Within r2SCAN, MgTiN2 [I41/amd, tetragonal] is found to have a density of 4.29 g/cm³, an energy above competing phases of 38 meV/atom and a cohesive energy of 5.52 eV/atom.